Sc3Ir2Ga in P4/mmm
functional: r2SCAN meta-GGA
unit-cell volume (Z = 1): 103.4 Å³
volume per atom: 17.23 Å³

Na3LiWO5 in P-1
functional: r2SCAN meta-GGA
unit-cell volume (Z = 2): 226.4 Å³

ZnHg5Se4Te2 in P3m1
functional: optPBE-vdW
unit-cell volume: 385.2 Å³
number of formula units Z: 1
volume per atom: 32.10 Å³

W3Mo3SnGe in R3
functional: PET-MAD-S 1.6 (machine-learned potential)
unit-cell volume (hexagonal axes): 381.3 Å³
number of formula units Z: 3
volume per atom: 15.89 Å³

AuMg3Zn2 in Amm2
functional: HSE06 hybrid DFT
unit-cell volume: 211.6 Å³
number of formula units Z: 2

Sr2LuBiO6 in C2/m
functional: GGA-PBEsol
unit-cell volume (Z = 2): 290.2 Å³

Zn4S3Se in Amm2
functional: Stillinger-Weber (force field)
unit-cell volume (16 atoms): 332.2 Å³
volume per atom: 20.76 Å³

pyrochlore La2Hf2O7
functional: HSE06+D3
unit-cell volume (88 atoms): 1220 Å³

Al2NP in P3m1
functional: r2SCAN+D3(BJ)-ATM
unit-cell volume (4 atoms): 59.39 Å³
volume per atom: 14.85 Å³

ScGe3 in Cmcm
functional: r2SCAN meta-GGA
unit-cell volume: 295.5 Å³
number of atoms in the cell: 16

Sr2BiNbO6 in I4/m
functional: GGA-PBEsol
unit-cell volume: 292.2 Å³
number of formula units Z: 2
volume per atom: 14.61 Å³

Sc2PtCdZn2 in Amm2
functional: PET-OMAD-S (machine-learned potential)
unit-cell volume: 414.5 Å³
number of atoms in the cell: 24
volume per atom: 17.27 Å³

YScSb4 in Amm2
functional: optB88-vdW
unit-cell volume: 315.3 Å³
number of atoms in the cell: 12
volume per atom: 26.28 Å³

ScTaNi4Ga2 in P-6m2
functional: HSE06 hybrid DFT
unit-cell volume (Z = 1): 110.4 Å³

Ti3Zn2Cd in Cmmm
functional: PET-OMat-S (machine-learned potential)
unit-cell volume (Z = 2): 200.4 Å³

NaSr2LaTi4O12 in P-42m
functional: PET-OMat-S (machine-learned potential)
unit-cell volume (20 atoms): 240.6 Å³